{"formula": "hexagonal BiPd", "sg": "P6₃/mmc, No. 194", "xc": "r²SCAN+rVV10", "elastic shear modulus [GPa]": 27, "tensile modulus [GPa]": 74}
{"formula": "orthorhombic SnCo₂Y₂C", "sg": "Immm, No. 71", "xc": "r2SCAN meta-GGA", "product of resistivity and electron mean free path along the least favourable axis [×10⁻¹⁶ Ω m²]": 21.5}
{"formula": "rhombohedral Zn₄Cu₂Mg", "sg": "R3̄m, No. 166", "xc": "SevenNet-0 (machine-learned potential)", "lowest zone-center optical phonon frequency (negative if imaginary) [cm⁻¹]": 48.33}
{"formula": "Mo2SeS3", "sg": "P3m1", "case": "F on Se's site, in the growth that favours it most", "xc": "r²SCAN+rVV10 with HSE06 band edges", "remark": "further charges may be stable", "energy of defect formation with the Fermi level at the gap centre [eV]": 1.17}
{"formula": "rhombohedral Zr₄C₃", "sg": "R3̄m, No. 166", "xc": "r2SCAN meta-GGA", "crystal density [g/cm3]": 6.31, "decomposition energy (negative if stable) [meV/atom]": 98, "cohesive energy E_c [eV/atom]": 7.35, "Fermi-level density of states [per eV per atom]": 0.34}
{"formula": "trigonal Ga₂In₂Pt₄Ba₃", "sg": "P3̄m1, No. 164", "xc": "r2SCAN meta-GGA", "shortest Pt–Ga distance [angstrom]": 2.58, "shortest Pt–In distance [angstrom]": 2.67, "shortest Ba–Pt distance [angstrom]": 3.31}
{"formula": "orthorhombic WYB₄", "sg": "Pbam, No. 55", "xc": "r2SCAN meta-GGA", "α_V/3 at 300 K [10⁻⁶/K]": 5.1, "average linear thermal expansion coefficient between 300 and 1000 K [10⁻⁶/K]": 6.7, "fully quasi-harmonic thermal expansion coefficient at 300 K [10⁻⁶/K]": 5.2, "mean Gruneisen coefficient γ(300 K)": 1.33, "isochoric temperature derivative of pressure at 300 K [MPa/K]": 3.4, "zero-point lattice expansion ΔV/V [% of volume]": 0.75}
{"formula": "tetragonal Ga₄GeSb₂Te", "sg": "I4̄2m, No. 121", "case": "F atom occupying a Te lattice site (F_Te)", "xc": "r²SCAN+rVV10 with HSE06 band edges", "(+/−) transition level above the valence band [eV]": 0.41, "(+/−) transition level below the conduction band [eV]": 0.50, "(−/3−) transition level above the valence band [eV]": 0.86, "(−/3−) transition level below the conduction band [eV]": 0.05}
{"formula": "tetragonal TiNdLiO₄", "sg": "P4/nmm, No. 129", "xc": "r2SCAN meta-GGA", "avg. Bader charge (Li) [e]": 0.90, "avg. Bader charge (Nd) [e]": 2.18, "avg. Bader charge (Ti) [e]": 2.31, "avg. Bader charge (O) [e]": -1.35}
{"formula": "β-K2SO4-type Ba₂SiO₄", "xc": "r2SCAN meta-GGA", "square root of the per-axis mean-square displacement (MSD) of Ba at 298 K [angstrom]": 0.092, "square root of the per-axis mean-square displacement (MSD) of Si at 298 K [angstrom]": 0.073, "square root of the per-axis mean-square displacement (MSD) of O at 298 K [angstrom]": 0.114}
{"formula": "orthorhombic Rh₆YLaB₄", "sg": "Pmmm, No. 47", "xc": "r2SCAN meta-GGA", "La 5d PDOS at E_F (states/eV/La atom)": 0.31, "La 4f PDOS at E_F (states/eV/La atom)": 0.074, "Y 4d PDOS at E_F (states/eV/Y atom)": 0.34, "Rh 4d PDOS at E_F (states/eV/Rh atom)": 0.42, "B 2p PDOS at E_F (states/eV/B atom)": 0.27}
{"formula": "HfSn/GaN(0001) interface", "xc": "r2SCAN meta-GGA", "specific interface energy γ_i [J/m²]": -1.01}
{"formula": "rhombohedral Al₃CoY₂", "sg": "R3̄m, No. 166", "xc": "r2SCAN meta-GGA", "EFG V_zz (Y) [×10²¹ V/m²]": 3.99, "η of the EFG at Y": 0.06, "EFG V_zz (Co) [×10²¹ V/m²]": 3.41, "η of the EFG at Co": 0.47, "Co quadrupolar coupling magnitude [MHz]": 34.6, "highest Co NQR frequency [MHz]": 7.25}
{"formula": "3C-AlN", "xc": "r2SCAN meta-GGA", "real part of the refractive index": 2.063, "experimental value": "AlN (wurtzite, P63mc): refractive index 2.1 (at 555 nm, 300 K)"}
{"formula": "Co5CuAl6", "sg": "Cmmm", "xc": "r2SCAN meta-GGA", "formation energy [eV/atom]": -0.48}
{"formula": "tetragonal AlPt₄La₂Ge₃", "sg": "P4̄m2, No. 115", "xc": "r2SCAN meta-GGA", "formation energy [eV/atom]": -1.09}
{"formula": "NdTe(100)/ZnTe(110)", "xc": "r²SCAN+rVV10", "remark": "this method failed a lab check: work of separation", "separation work [J/m²]": 0.57}
{"formula": "orthorhombic IrRuY₂Ge₂", "sg": "Pmc2₁, No. 26", "xc": "r2SCAN meta-GGA", "EFG V_zz (Ru) [×10²¹ V/m²]": 6.27, "η of the EFG at Ru": 0.57, "Ru quadrupolar coupling magnitude [MHz]": 69.8, "highest Ru NQR frequency [MHz]": 19.8}
{"formula": "hexagonal AlCuNiZr", "sg": "P6₃mc, No. 186", "xc": "r2SCAN meta-GGA", "lightness (L*)": 75, "CIELAB a*": -2, "CIELAB yellow-blue coordinate b*": -4, "chroma C*": 4}
{"formula": "trigonal La₂O₃(0001) on SrN₂O₆(111)", "xc": "r²SCAN+rVV10 with HSE06 band edges", "valence band lineup (La₂O₃ measured from SrN₂O₆) [eV]": 2.12, "conduction band lineup (La₂O₃ measured from SrN₂O₆) [eV]": 1.61}
{"formula": "hexagonal LaSb", "sg": "P6₃/mmc, No. 194", "xc": "BEEF-vdW", "DOS within ~0.2 eV of E_F [states/eV per atom]": 0.133, "relative energy E_rel (reference: P4/mmm structure) [meV/atom]": -114.8}
{"formula": "paramontroseite VO₂", "case": "(001) face, terminated by O over O and V", "xc": "r2SCAN meta-GGA", "work function [eV]": 5.73, "experimental value": "VO2 (P21/c): work function 4.81 eV"}
{"formula": "rhombohedral KZn₂BO₃Cl₂", "sg": "R32, No. 155", "xc": "r2SCAN meta-GGA", "remark": "signs depend on the cell's orientation", "second-harmonic generation coefficient d11 [pm/V]": 0.60}
{"formula": "Y2InSe", "sg": "Cmcm", "xc": "r²SCAN+rVV10", "Y 4d PDOS at E_F (states/eV/Y atom)": 0.64, "In 5s PDOS at E_F (states/eV/In atom)": 0.015, "In 5p PDOS at E_F (states/eV/In atom)": 0.35, "Se 4p PDOS at E_F (states/eV/Se atom)": 0.048}
{"formula": "orthorhombic Ga₄FeSr", "sg": "Pmma, No. 51", "case": "Al atom occupying a Ga lattice site (Al_Ga) (4-fold site), 1 in 16", "xc": "DFT (PBEsol)", "DOS within ~0.4 eV of E_F [states/eV per atom]": 0.635, "near-E_F spin polarization [%]": -19.90, "maximum atom-resolved spin moment [μ_B]": 0.552}
{"formula": "triclinic CaP₃", "sg": "P1̄, No. 2", "case": "holes", "xc": "HSE06 + SOC", "thermopower at 600 K for a doping level of 1e+18 cm⁻³ [μV/K]": 186, "thermopower at 600 K for a doping level of 1e+19 cm⁻³ [μV/K]": 330, "thermopower at 600 K for a doping level of 1e+20 cm⁻³ [μV/K]": 166, "thermopower at 600 K for a doping level of 1e+21 cm⁻³ [μV/K]": 56}
{"formula": "tetragonal Ga₂LaCa", "sg": "P4/mmm, No. 123", "xc": "r2SCAN meta-GGA", "D(E_F) [per eV per atom]": 0.60}
{"formula": "tetragonal PtPdZrGe₂", "sg": "I4̄m2, No. 119", "xc": "BEEF-vdW", "atomic volume [Å3/atom]": 17.7}
{"formula": "orthorhombic CuY₄Te", "sg": "Pnma, No. 62", "xc": "r2SCAN meta-GGA", "total spin moment (SOC included) [μB per formula unit]": 1.78}
{"formula": "monoclinic MoTaSe₄", "sg": "Cm, No. 8", "case": "nanosheet, 1 layer", "xc": "rVV10", "formation energy [eV/atom]": -0.57}
{"formula": "BaMg₂P₂(0001)/Sr₃P₄(010)", "xc": "r²SCAN+rVV10", "separation work [J/m²]": 0.758, "minimum atom–atom distance between film and substrate [angstrom]": 2.52, "interfacial dipole [eV]": 0.618}
{"formula": "orthorhombic Rh₄La₃P₄", "sg": "Immm, No. 71", "xc": "r2SCAN meta-GGA", "5d orbital population per La atom (occupied states)": 2.1, "occupied La 5d band center relative to the Fermi level [eV]": -3.06, "4f orbital population per La atom (occupied states)": 0.2, "occupied La 4f band center relative to the Fermi level [eV]": -2.06, "4d orbital population per Rh atom (occupied states)": 8.3, "occupied Rh 4d band center relative to the Fermi level [eV]": -2.98}